When Zr2GeSiTe8 (Pmmm) is calculated with PET-OMAD-S (machine-learned potential), the unit-cell volume is 364.6 Å³ and the number of formula units Z is 1.
When R-Nb2O5 is calculated with BLYP, the unit-cell volume (14 atoms) is 206.6 Å³.
We ran LDA on the gallium aluminum selenide GaAlSe2 (P-6m2, hexagonal) and found that its unit-cell volume (8 atoms) is 189.0 Å³.
When InB2N2P (P3m1, trigonal) is calculated with PET-OMAD-S (machine-learned potential), the unit-cell volume (6 atoms) is 65.85 Å³ and the volume per atom is 10.98 Å³.